Calculated properties

Formula & Theory & Remark & Result \\
\hline
amorphous Sb45Te55 & r2SCAN with HSE06's shift & a learned potential made the glass; this method failed a lab check: Tauc gap, between like materials & theoretical optical band gap E_g from the Tauc plot 0.697 eV \\
silicon yttrium boron oxynitride glass (Si0.7Y0.18B0.12O0.619N0.821) & r2SCAN with HSE06's shift & a learned potential made the glass & theoretical optical band gap E_g from the Tauc plot 4.419 eV; n (λ = 633 nm) 1.898 \\
Se0.94Sn0.06 glass & r2SCAN with HSE06's shift & a learned potential made the glass; this method failed a lab check: Tauc gap, between like materials & theoretical optical band gap E_g from the Tauc plot 1.439 eV \\
Al0.66Hf0.24Y0.1O1.62 glass & r2SCAN with HSE06's shift & a learned potential made the glass & theoretical optical band gap E_g from the Tauc plot 5.827 eV; n (λ = 633 nm) 1.817 \\